Simulation summary

tetragonal DyFeSi (space group P4/nmm); DFT-r2SCAN; E above hull: 49 meV per atom; DOS at E$_F$: 0.81 per eV per atom; Sommerfeld constant without mass enhancement: 5.73 mJ/(mol K²); volumetric mass density: 7.58 g/cc; total magnetic moment μ$_{tot}$ excluding 4f electrons: 0.00 μB per formula unit
monoclinic La$_2$GaGe$_2$ (space group C2/m); DFT-r2SCAN; E above hull: 17 meV per atom; cohesive energy (E$_{coh}$): 4.57 eV per atom; DOS at E$_F$: 0.25 per eV per atom; Sommerfeld constant without mass enhancement: 2.90 mJ/(mol K²); volumetric mass density: 6.47 g/cc
tetragonal TaV$_4$W$_5$ (space group P4/mmm); DFT-r2SCAN; E above hull: 54 meV per atom; cohesive energy (E$_{coh}$): 6.71 eV per atom; DOS at E$_F$: 0.81 per eV per atom; Sommerfeld constant without mass enhancement: 19.0 mJ/(mol K²); volumetric mass density: 14.52 g/cc; formation energy E$_f$ calculated with spin–orbit coupling (SOC): -0.055 eV per atom
tetragonal ordered Hf$_{0.8}$Ti$_{0.2}$Ru (space group P4/mmm); DFT-r2SCAN; E above hull: 19 meV per atom; cohesive energy (E$_{coh}$): 7.00 eV per atom; DOS at E$_F$: 0.19 per eV per atom; Sommerfeld constant without mass enhancement: 0.90 mJ/(mol K²); volumetric mass density: 12.84 g/cc; formation energy E$_f$ calculated with spin–orbit coupling (SOC): -0.848 eV per atom
rhombohedral MnPdS$_2$ (space group R$\bar{3}$m); DFT-r2SCAN; E above hull: 214 meV per atom; cohesive energy (E$_{coh}$): 3.89 eV per atom; DOS at E$_F$: 0.30 per eV per atom; Sommerfeld constant without mass enhancement: 2.84 mJ/(mol K²); volumetric mass density: 5.29 g/cc
monoclinic Pt$_7$Ag$_4$ (space group Cm); DFT-r2SCAN; E above hull: 44 meV per atom; cohesive energy (E$_{coh}$): 4.67 eV per atom; DOS at E$_F$: 0.86 per eV per atom; Sommerfeld constant without mass enhancement: 22.3 mJ/(mol K²); volumetric mass density: 17.09 g/cc; formation energy E$_f$ calculated with spin–orbit coupling (SOC): -0.005 eV per atom
orthorhombic RbNbSe$_3$ (space group Cmc2$_1$); r²SCAN+rVV10; E above hull: 5 meV per atom; cohesive energy (E$_{coh}$): 4.27 eV per atom; DOS at E$_F$: 0.08 per eV per atom; Sommerfeld constant without mass enhancement: 0.90 mJ/(mol K²); volumetric mass density: 4.87 g/cc
monoclinic Mg$_2$PdGa$_6$ (space group C2/m); DFT-r2SCAN; E above hull: 57 meV per atom; cohesive energy (E$_{coh}$): 2.94 eV per atom; DOS at E$_F$: 0.30 per eV per atom; Sommerfeld constant without mass enhancement: 6.30 mJ/(mol K²); volumetric mass density: 6.03 g/cc
orthorhombic Y$_3$RuN (space group Cmcm); DFT-r2SCAN; E above hull: 112 meV per atom; cohesive energy (E$_{coh}$): 5.56 eV per atom; DOS at E$_F$: 0.41 per eV per atom; Sommerfeld constant without mass enhancement: 4.85 mJ/(mol K²); volumetric mass density: 6.30 g/cc
monoclinic HfCoZn$_{11}$ (space group C2/m); DFT-r2SCAN; E above hull: 21 meV per atom; cohesive energy (E$_{coh}$): 2.20 eV per atom; DOS at E$_F$: 0.33 per eV per atom; Sommerfeld constant without mass enhancement: 10.0 mJ/(mol K²); volumetric mass density: 8.64 g/cc; formation energy E$_f$ calculated with spin–orbit coupling (SOC): -0.105 eV per atom
cubic Zr$_6$Tl$_2$H (space group Fm$\bar{3}$m); DFT-r2SCAN; E above hull: 8 meV per atom; cohesive energy (E$_{coh}$): 4.76 eV per atom; DOS at E$_F$: 0.49 per eV per atom; Sommerfeld constant without mass enhancement: 10.44 mJ/(mol K²); volumetric mass density: 8.81 g/cc; formation energy E$_f$ calculated with spin–orbit coupling (SOC): -0.269 eV per atom
monoclinic Li$_3$Rh$_2$PaS$_6$ (space group C2/m); DFT-r2SCAN; E above hull: 68 meV per atom; cohesive energy (E$_{coh}$): 4.56 eV per atom; DOS at E$_F$: 0.22 per eV per atom; Sommerfeld constant without mass enhancement: 6.2 mJ/(mol K²); volumetric mass density: 5.25 g/cc; formation energy E$_f$ calculated with spin–orbit coupling (SOC): -1.254 eV per atom